Computed values

We ran r2SCAN+U on Fe1 Li2 O8 P2 Zn1 (No. 11) and found that its NN P–O separation is 1.52 Å, its NN Zn–O separation is 2.04 Å, its NN Fe–O separation is 2.05 Å and its NN Li–O separation is 2.08 Å.